DFT results

## Ru$_{2}$GeSi (P2$_{1}$, No. 4), temperature: 600, bands: hse06, doping: 19
Boltzmann transport in two models of scattering (r²SCAN's bands fitted to HSE06's, with spin-orbit coupling) results
two-signed Seebeck coefficient S (T = 600 K): 0.0 μV/K